When Mg substituting for Ca in CaRuO4 [I41/amd] (1 in 6) is calculated with PBEsol, the substitution energy E$_{sub}$ is 2.17 eV.
We ran r2SCAN-L on Zr incorporated on the Ta sublattice (Zr$_{Ta}$) in ScTa$_2$Al$_4$ [I4/mmm, no. 139] (1 in every 8 substituted) (remark: doubtful: it includes the strain energy of another functional's geometry) and found that its substitution energy E$_{sub}$ is 0.12 eV.
We ran r2SCAN on Rh incorporated on the Ta sublattice (Rh$_{Ta}$) in ferroelectric lithium metatantalate (1 in every 8 substituted) and found that its substitution energy E$_{sub}$ is 9.63 eV.
We ran r2SCAN on Ga incorporated on the Si sublattice (Ga$_{Si}$) in alpha-iron disilicide (1 in every 16 substituted) and found that its substitution energy E$_{sub}$ is 0.10 eV.
We ran HSE06 on Sn substituting for In in La3RhPt2In3 [P31m] (1 in 9) and found that its substitution energy E$_{sub}$ is -0.44 eV.
We ran MACE-MPA-0 (machine-learned potential) on Ge incorporated on the Zn sublattice (Ge$_{Zn}$) (site 1 of 8) in zinc(II) sulfide [P3m1, no. 156] (1 in every 24 substituted) and found that its substitution energy E$_{sub}$ is 2.26 eV.
When Sc incorporated on the La sublattice (Sc$_{La}$) (8-fold site) in monoclinic lanthanum monosilicate (1 in every 8 substituted) is calculated with HSE06, the substitution energy E$_{sub}$ is 1.41 eV.
We ran r2SCAN+rVV10+SOC on Ge incorporated on the Ga sublattice (Ge$_{Ga}$) in La$_6$AuGa [C2/m, no. 12] (1 in every 4 substituted) (remark: doubtful: it includes the strain energy of another functional's geometry) and found that its substitution energy E$_{sub}$ is -0.55 eV.
We ran r2SCAN+rVV10 on Se substituting for Cl (2-fold site) in H4CdCN2OCl2 [P-1] (1 in 8) and found that its substitution energy E$_{sub}$ is 2.88 eV.
When N incorporated on the S sublattice (N$_{S}$) (site 2 of 3) in NbW$_3$S$_3$Se$_5$ [Pm, no. 6] (1 in every 6 substituted) is calculated with HSE06 (remark: doubtful: it includes the strain energy of another functional's geometry), the substitution energy E$_{sub}$ is 1.94 eV.
When Ca incorporated on the Ba sublattice (Ca$_{Ba}$) in BaNb$_4$O$_6$ [P4/mmm, no. 123] (1 in every 4 substituted) is calculated with SevenNet-l3i5 (machine-learned potential), the substitution energy E$_{sub}$ is 0.67 eV.
We ran r2SCAN+SOC on Zr incorporated on the Y sublattice (Zr$_{Y}$) in MgY$_2$Rh$_4$P$_3$ [C222, no. 21] (1 in every 6 substituted) (remark: doubtful: it includes the strain energy of another functional's geometry) and found that its substitution energy E$_{sub}$ is 0.82 eV.